Computed values

* Re₂TeSe₃ (space group P-1), Hᵢ: r²SCAN+rVV10, against HSE06's band edges donor transition level below the conduction band minimum 0.37 eV, H_i acceptor level above the VBM 1.01 eV, depth of the defect's deepest level from the nearer band edge 0.37 eV
* ThSn₂O₄ (space group I4/mmm), In_Sn: r²SCAN+rVV10, against HSE06's band edges donor transition level below the conduction band minimum 2.03 eV, acceptor transition level relative to the valence band maximum 0.35 eV, depth of the defect's deepest level from the nearer band edge 0.35 eV
* UO₂Cl₂ (space group Pnma), N_O: r²SCAN, against HSE06's band edges donor transition level below the conduction band minimum 2.49 eV, dopant acceptor ionization energy E_A − E_V 1.08 eV, depth of the defect's deepest level from the nearer band edge 1.08 eV
* BaCu₂Te₂ (space group Pnma), Hᵢ: r²SCAN+rVV10, against HSE06's band edges donor transition level below the conduction band minimum 1.11 eV, H_i acceptor level above the VBM 0.45 eV, depth of the defect's deepest level from the nearer band edge 0.45 eV
* AgZn₂InTe₄ (space group I-42m), Hᵢ: r²SCAN, against HSE06's band edges donor transition level below the conduction band minimum 0.52 eV, acceptor transition level relative to the valence band maximum 0.95 eV, depth of the defect's deepest level from the nearer band edge 0.52 eV